{"compound": "MgCdHg₈S₈Se₂", "space_group": "C2", "method": "DFT-PBEsol", "cell volume [Å³]": 1032, "number of formula units Z": 2}
{"compound": "Pt₈CuAg₁₃Au₂", "space_group": "Cm", "method": "DFT (r2SCAN)", "cell volume (48 atoms) [Å³]": 782.9}